First-principles data

PbMg(CO₃)₂ (space group R-3) by r2SCAN shifted to the HSE06 gap -> refractive index at long wavelengths 1.82, electronic permittivity 3.31, refractive index at 589 nm 1.85, birefringence at long wavelengths 0.186, birefringence at 589 nm 0.198, Abbe number 38
Cs₃TlNp₂O₉ (cesium thallium neptunium oxide) (space group P-3m1) by r2SCAN shifted to the HSE06 gap + SOC -> refractive index at long wavelengths 2.23, electronic permittivity 4.95, refractive index at 589 nm 2.44, birefringence at long wavelengths 0.009, birefringence at 589 nm 0.074, onset of direct absorption at 1 per μm 2.13 eV
BaZrSiO₅ (space group C2/c) by r2SCAN shifted to the HSE06 gap -> refractive index at long wavelengths 1.83, electronic permittivity 3.35, refractive index at 589 nm 1.86, birefringence at long wavelengths 0.080, birefringence at 589 nm 0.087, Abbe number 45
K2InPu3O12 (space group C2) by r2SCAN shifted to the HSE06 gap -> refractive index at long wavelengths 2.15, electronic permittivity 4.62, refractive index at 589 nm 2.55, birefringence at long wavelengths 0.206, birefringence at 589 nm 0.841, onset of direct absorption at 1 per μm 2.18 eV